Calculated properties

Task: estimate the r2SCAN result for TaMnNi2 (space group P4/mmm).
Answer: enthalpy of formation -0.19 eV per atom